Calculated properties

Within PBE+D3(BJ), Ba3Ge [#193] is found to have a volume of the conventional unit cell (8 atoms) of 426.1 Å³ and a volume per atom of 53.26 Å³.

LuAl(BO3)2 [#148] was studied in r²SCAN, where its cell volume V (hexagonal axes, 30 atoms) equals 284.4 Å³.

GeSO3 [#11] was studied in PBEsol, where its volume of the unit cell (10 atoms) equals 150.6 Å³.

KNbO2S [#99] was studied in PET-OMat-S (machine-learned potential), where its unit cell volume equals 96.05 Å³ and its number of formula units Z equals 1.

Within PBE, RbYCr2O6 [#123] is found to have a unit cell volume (Z = 1) of 112.7 Å³.

Nb3As [#223] was studied in r²SCAN, where its cell volume equals 134.6 Å³ and its number of atoms in the cell equals 8.

Within PBE+D3(BJ), SnCuO2 [#99] (remark: doubtful: it relaxed to a cell whose proportions differ from the given one's by over 8%) is found to have a volume of the conventional unit cell of 61.02 Å³ and a number of atoms in the cell of 4.

Within r²SCAN, CrMn [#129] is found to have a unit cell volume of 56.56 Å³ and a number of formula units Z of 2.

Within r²SCAN, tantalum(III) nitride [#194] is found to have a unit-cell volume (8 atoms) of 86.13 Å³.

ZrPtSi [#216] was studied in PBEsol, where its unit-cell volume equals 223.2 Å³ and its number of atoms in the cell equals 12.

Within PBEsol, MgCuAl [#189] is found to have a conventional cell volume of 144.5 Å³ and a number of atoms in the cell of 9.

Within r²SCAN, Co5NiPt4 [#47] is found to have a unit cell volume of 128.7 Å³, a number of atoms in the cell of 10 and a volume per atom of 12.87 Å³.